Simulation summary

## monoclinic ordered In1.5Al0.5Te3 [Cm]
r²SCAN+D3(BJ) results
mean distance from the Te site to its first shell of neighbours: 2.834 Å